* La2Pt2O7 [Fd-3m], holes: HSE06 + spin-orbit coupling (remark: The holes are so heavy that they may hop rather than move in bands, which the calculation assumes) thermopower at 900 K for a doping level of 1e+18 cm⁻³ 875 μV/K, thermopower at 900 K for a doping level of 1e+19 cm⁻³ 676 μV/K, thermopower at 900 K for a doping level of 1e+20 cm⁻³ 478 μV/K, thermopower at 900 K for a doping level of 1e+21 cm⁻³ 278 μV/K
* BaAu5Si2 [Pnma]: r²SCAN volume per atom 21 A^3/atom
* Hf2MnRh [No. 123]: r²SCAN 450 nm reflectance 55 %, 550 nm reflectance 55 %, 633 nm reflectance 50 %, 650 nm reflectance 51 %
* V7Ru [No. 229]: HSE06 volume per atom 13 A^3/atom